formula	symmetry	method	result
Sr4Se3S	P2/c	r²SCAN+rVV10	gap slope with pressure -43.5 meV/GPa; theoretical gap slope with log volume 2.11 eV; theoretical least direct gap slope with log volume 2.11 eV; hydrostatic bulk modulus 48.5 GPa
CaMn2(P2O7)2	P1	r²SCAN+U	gap slope with pressure 64.5 meV/GPa; theoretical gap slope with log volume -2.96 eV; theoretical least direct gap slope with log volume -2.76 eV; log moment slope with log volume 0.05; hydrostatic bulk modulus 45.8 GPa
Ba3SrSn2	Ibam	r2SCAN	gap slope with pressure -152 meV/GPa; theoretical gap slope with log volume 2.84 eV; theoretical least direct gap slope with log volume 2.84 eV; hydrostatic bulk modulus 18.7 GPa
ZnVP2O7	P-1	r²SCAN+U	gap slope with pressure -3.8 meV/GPa; theoretical gap slope with log volume 0.48 eV; theoretical least direct gap slope with log volume 0.73 eV; log moment slope with log volume 0.06; hydrostatic bulk modulus 125 GPa
Ba2MnAs2	Ibam	r²SCAN+rVV10	gap slope with pressure -48.8 meV/GPa; theoretical gap slope with log volume 2.09 eV; theoretical least direct gap slope with log volume 2.09 eV; log moment slope with log volume 0.22; hydrostatic bulk modulus 42.9 GPa
BiMoO4F	C2/m	r2SCAN	gap slope with pressure -137 meV/GPa; theoretical gap slope with log volume 5.66 eV; theoretical least direct gap slope with log volume 4.97 eV; hydrostatic bulk modulus 41.3 GPa
ZnScInS4	Imma	r2SCAN	gap slope with pressure -16.0 meV/GPa; theoretical gap slope with log volume 1.28 eV; theoretical least direct gap slope with log volume 1.28 eV; hydrostatic bulk modulus 79.9 GPa
copper(II) hexafluorotitanate	P-1	r2SCAN	gap slope with pressure -34.9 meV/GPa; theoretical gap slope with log volume 0.65 eV; theoretical least direct gap slope with log volume 0.67 eV; log moment slope with log volume -0.04; hydrostatic bulk modulus 18.6 GPa